Simulation summary

With r2SCAN, we obtain for the (001) surface of AgPdRhO4 (space group Imma) (ending in 2 O over 2 Rh, from the bulk band edges) a surface ionization energy of 5.25 eV. Calculations on the (0 1 0) In2PSb surface (space group #8) (film thickness 8.8 Å) with LDA (remark: doubtful: it includes the strain energy of another functional's geometry) yield a surface energy γ of 0.60 J/m². With r2SCAN, we obtain for AlAu6Sc5 (space group #71) a ΔEf of -0.81 eV atom⁻¹. With r²SCAN+rVV10 and r²SCAN, we obtain for BaNaSbS3 (space group #14) a Froehlich coupling parameter of the electron polaron of 1.96, a binding energy of the electron polaron of 55 meV, a Fröhlich α (holes) of 2.40, a hole polaron binding energy of 68 meV, a polaron mass for holes of 1.8 mₑ and an average LO phonon energy of 27 meV.